{"compound": "Sc3MgNi4", "space_group": "R-3m, #166", "system": "(11-20)-oriented surface, NM calculation", "method": "r2SCAN", "work function Φ [eV]": 3.70}
{"compound": "ErFe2Al", "space_group": "P6_3/mmc, #194", "system": "(11-24)-oriented surface", "method": "r2SCAN", "work function Φ [eV]": 3.74}
{"compound": "Sc3RhGaAl2Sn2", "space_group": "Amm2, #38", "system": "(010)-oriented surface, 6.0 Å thick film", "method": "r2SCAN+rVV10", "work function Φ [eV]": 4.01}
{"compound": "Y7Ru2Te2", "space_group": "Imm2, #44", "system": "(001)-oriented surface, terminated by Te (out of Y2Te) over 2 Y", "method": "r2SCAN", "work function Φ [eV]": 3.41}
{"compound": "Cs2Ni3S4", "space_group": "Fmmm, #69", "system": "(110)-oriented surface, 10.1 Å thick film", "method": "PBEsol", "work function Φ [eV]": 3.64}
{"compound": "La5Ru19P12", "space_group": "P-62m, #189", "system": "(21-30)-oriented surface, terminated by RuP over LaRuP", "method": "r2SCAN", "work function Φ [eV]": 4.19}
{"compound": "ScSnO2", "space_group": "R-3m, #166", "system": "(11-20)-oriented surface, 9.6 Å thick film", "method": "MS1", "work function Φ [eV]": 3.37}
{"compound": "Sc4SiTe3", "space_group": "P2/c, #13", "system": "(121)-oriented surface", "method": "r2SCAN+rVV10", "work function Φ [eV]": 3.54}
{"compound": "La3Sn", "space_group": "Pm-3m, #221", "system": "(100)-oriented surface, terminated by LaSn over 2 La", "method": "r2SCAN", "work function Φ [eV]": 2.64}
{"compound": "InSbS2", "space_group": "R-3m, #166", "system": "(01-12)-oriented surface", "method": "r2SCAN+rVV10", "work function Φ [eV]": 4.45}
{"compound": "Zr6SnBi2", "space_group": "P-62m, #189", "system": "(0001)-oriented surface, terminated by Zr3Sn over Zr3Bi2", "method": "r2SCAN", "work function Φ [eV]": 3.27}
{"compound": "Ga2VO4", "space_group": "Imma", "system": "(001) surface, ending in 2 O over 2 V", "method": "r2SCAN", "work function Φ [eV]": 3.29}